## Tb2Hf2O5Se2 (space group I4/mmm)
a fit to the RPA's screening (on r²SCAN's bands) results
inverse range of the screening: 1.32 Å⁻¹

## orthorhombic MgV<sub>2</sub>O<sub>6</sub> (magnesium metavanadate) (space group Amm2), (100) slab, top layer half a plane of VO, then 2 O, from the bulk band edges
r²SCAN results
surface electron affinity: 6.03 eV